Calculated properties

Compound & Symmetry & Method & Smallest principal value of the conduction-band effective mass tensor [mₑ] & Heaviest principal electron mass [mₑ] & Splitting between the lowest and next conduction bands at the conduction band minimum [eV] & Smallest vertical gap to the next band up among states near the conduction band edge [eV] & Energy separation between the CBM and the opposite-spin conduction band edge [eV] & Effective hole mass m$_{h}$* along the direction of smallest mass [mₑ] \\
\hline
ordered In$_{0.8}$Ga$_{0.2}$N & #4 & DFT (r2SCAN) & 0.05 & 0.05 & 2.47 & 2.31 & 0.00 & 1.52 \\